Computed values

compound; space group; method; result; lab value
Cu2 Ni1 Ti1; F-43m; r2SCAN meta-GGA; "energy above hull 82 meV/atom; cohesive energy 4.43 eV/atom; states at Fermi level 0.77 per eV per atom; unenhanced Sommerfeld coefficient 7.24 mJ/(mol K²); density 7.91 g/cm³"; -
La3B2N3; P2/m; r2SCAN meta-GGA; "energy above hull 30 meV/atom; cohesive energy 6.14 eV/atom; states at Fermi level 0.20 per eV per atom; unenhanced Sommerfeld coefficient 3.84 mJ/(mol K²); density 6.31 g/cm³"; -
Ba1 I4 La1; C2/c; r2SCAN+rVV10; "energy above hull 0.0 meV/atom; cohesive energy 3.92 eV/atom; states at Fermi level 0.016 per eV per atom; unenhanced Sommerfeld coefficient 0.24 mJ/(mol K²); density 5.31 g/cm³; formation energy with spin-orbit coupling -1.859 eV/atom"; -
La3 Sc1 Sn12; P4/mmm; r2SCAN meta-GGA; "energy above hull 35 meV/atom; cohesive energy 3.91 eV/atom; states at Fermi level 0.62 per eV per atom; unenhanced Sommerfeld coefficient 23.5 mJ/(mol K²); density 7.30 g/cm³; formation energy with spin-orbit coupling -0.474 eV/atom"; -
Pt4 Sc1 Ta1; C2/m; r2SCAN meta-GGA; "energy above hull 104 meV/atom; cohesive energy 6.70 eV/atom; states at Fermi level 0.54 per eV per atom; unenhanced Sommerfeld coefficient 7.68 mJ/(mol K²); density 17.23 g/cm³; formation energy with spin-orbit coupling -0.889 eV/atom"; -
B1 Mg1 Pt1 Rh2; P4/mmm; r2SCAN meta-GGA; "energy above hull 55 meV/atom; cohesive energy 5.39 eV/atom; states at Fermi level 0.69 per eV per atom; unenhanced Sommerfeld coefficient 8.10 mJ/(mol K²); density 10.52 g/cm³; formation energy with spin-orbit coupling -0.488 eV/atom"; -
Ag1 Ge4 Pt3 Sr2; P-4m2; r2SCAN meta-GGA; "energy above hull 22 meV/atom; cohesive energy 4.63 eV/atom; states at Fermi level 0.42 per eV per atom; unenhanced Sommerfeld coefficient 9.9 mJ/(mol K²); density 9.59 g/cm³; formation energy with spin-orbit coupling -0.712 eV/atom"; -
ordered Zr1.5Ti0.5Cu; P4/mmm; r2SCAN meta-GGA; "energy above hull 68 meV/atom; cohesive energy 4.98 eV/atom; states at Fermi level 0.99 per eV per atom; unenhanced Sommerfeld coefficient 6.99 mJ/(mol K²); density 6.79 g/cm³"; -
Cu1 Ga3 Y2; Fmmm; r2SCAN meta-GGA; "energy above hull 0.0 meV/atom; cohesive energy 4.12 eV/atom; states at Fermi level 0.47 per eV per atom; unenhanced Sommerfeld coefficient 6.60 mJ/(mol K²); density 6.29 g/cm³"; -
Al5 Pt3 Sr1; Cmcm; r2SCAN meta-GGA; "energy above hull 36 meV/atom; cohesive energy 5.07 eV/atom; states at Fermi level 0.36 per eV per atom; unenhanced Sommerfeld coefficient 7.74 mJ/(mol K²); density 7.96 g/cm³; formation energy with spin-orbit coupling -0.968 eV/atom"; -
AlB2-type chromium diboride (CrB2); -; r2SCAN meta-GGA; "energy above hull 0.0 meV/atom; cohesive energy 5.64 eV/atom; states at Fermi level 0.37 per eV per atom; unenhanced Sommerfeld coefficient 2.58 mJ/(mol K²); density 5.21 g/cm³"; Sommerfeld coefficient = 13.59 mJ/(mol K²), density = 5.2 g/cm³ (theoretical density)
Ag1 B1 Pd2; R-3m; r2SCAN meta-GGA; "energy above hull 60 meV/atom; cohesive energy 4.46 eV/atom; states at Fermi level 0.22 per eV per atom; unenhanced Sommerfeld coefficient 2.12 mJ/(mol K²); density 9.79 g/cm³"; -